GaB2As3 (space group P3m1) was studied in GGA-PBEsol (remark: without LO-TO splitting), where its highest-frequency Γ mode without LO–TO splitting equals 658 1/cm. YBiMg2O6 (space group R3, No. 146) was studied in r²SCAN, where its elastic stiffness constant C15 equals -9.5 GPa.